Calculated properties

We ran r2SCAN+rVV10 on tin-119 Mössbauer spectra of SnMnNa2Cl6 (R3) and found that its isomer shift at Sn nuclei (CaSnO3 or SnO2 standard) is 4.36 mm/s, its QS(Sn) is -0.08 mm/s, its EFG Vzz (Sn) is 0.92 ×10²¹ V/m² and its (Vxx − Vyy)/Vzz at the Sn site is 0.09.